DFT results

HfNbAl6 (Cmmm) was studied in PBEsol, where its density ρ equals 5.527 g cm⁻³, its mean distance to the closest neighbouring atom equals 2.725 Å, its a equals 5.468 Å, its length of lattice vector b equals 8.704 Å, its cell length c equals 5.470 Å and its average bond length from Hf to its 12 closest atoms equals 2.855 Å.

Within r2SCAN, Na2MgGeO4 (Pc) is found to have a density ρ of 3.22 g cm⁻³, an energy above the convex hull of competing phases of -6 meV/atom and an atomization energy per atom of 4.60 eV atom⁻¹.

Within anisotropic Eliashberg theory in PBEsol, Mg3Ga (Pm-3m) is found to have a Tc obtained by solving the anisotropic Eliashberg equations of 0.8 K.

CoFe3O6 (Cm) (transition: Curie) was studied in r2SCAN+U fit to orders, where its MFA Curie temperature from a fit to different magnetic orderings equals 958 K.